ScIr3B in P6_3/mmc by r2SCAN meta-GGA -> crystallographic density D_x 14.60 g/cc, decomposition energy ΔE_d (compound minus competing phases) 284 meV/atom, cohesion energy 6.83 eV per atom, density of states at the Fermi level 0.80 per eV per atom
Gd2Fe2I in P6_3/mmc by r2SCAN meta-GGA -> crystallographic density D_x 7.42 g/cc
MnCdGe2As4 in I-4 by r2SCAN meta-GGA -> crystallographic density D_x 5.189 g/cc, mean nearest-neighbour distance 2.481 Å, lattice parameter a 5.912 Å, lattice constant c 11.21 Å, average Mn-site bond length (4 nearest neighbors) 2.542 Å
MnTlAs in P4/nmm by r2SCAN meta-GGA -> crystallographic density D_x 7.52 g/cc, decomposition energy ΔE_d (compound minus competing phases) -11 meV/atom, cohesion energy 3.04 eV per atom, density of states at the Fermi level 0.09 per eV per atom